## Ge3TeSe2 in Pnma
r2SCAN+rVV10 with the gap of HSE06, with independent particles results
k (film, λ = 365 nm): 2.30
365 nm refractive index (RI) of the film: 4.13

## Sc2Pt2GeTe in I-42d
r2SCAN with the gap of HSE06, with independent particles results
k (film, λ = 365 nm): 2.45
365 nm refractive index (RI) of the film: 3.37

## CaCoRh2O5 in Cmcm
r2SCAN+U with the gap of HSE06, with independent particles results
k (film, λ = 365 nm): 0.25
365 nm refractive index (RI) of the film: 3.11

## YGeSi in Cmcm
r2SCAN, with independent particles results
k (film, λ = 365 nm): 2.36
365 nm refractive index (RI) of the film: 2.54